Calculated properties

HfSe2O6 (P21/c) by GGA-PBE → unit cell volume 304.2 Å³, number of formula units Z 2
Sr$_{4}$CaCdPNBi$_{2}$ (P4mm) by GGA-PBEsol → volume of the conventional unit cell (10 atoms) 295.0 Å³, volume per atom 29.50 Å³
TaW2B6 (R-3m) by mBEEF → unit cell volume (hexagonal axes) 236.3 Å³, number of formula units Z 3
BaIrO$_{2}$ (Cmcm) by PET-OMAD-S (machine-learned potential) → volume of the unit cell (Z = 4) 271.4 Å³, volume per atom 16.96 Å³
ordered LiMg$_{0.5}$Zn$_{0.5}$H$_{3}$ (R3) by PET-OMat-S (machine-learned potential) → volume of the unit cell (hexagonal axes, 30 atoms) 269.5 Å³, volume per atom 8.982 Å³
Ba$_{3}$SnTi$_{2}$O$_{9}$ (P4/mmm) by rigid-ion Morse (force field) → cell volume V (Z = 1) 198.6 Å³, volume per atom 13.24 Å³
2H-WS2 (P63/mmc) by LDA → cell volume V (6 atoms) 103.2 Å³, volume per atom 17.20 Å³
CuGe2As3 (Imm2) by LDA → unit-cell volume (Z = 2) 256.1 Å³